{"compound": "LaScNi₂Ge₂", "space_group": "P-3m1, No. 164", "method": "DFT (r2SCAN)", "absorptive part of the interband relative permittivity at 0.5 eV": 27, "absorptive part of the interband relative permittivity at 0.75 eV": 25, "absorptive part of the interband relative permittivity at 1 eV": 19, "absorptive part of the interband relative permittivity at 1.25 eV": 11, "absorptive part of the interband relative permittivity at 1.5 eV": 14, "absorptive part of the interband relative permittivity at 2 eV": 13}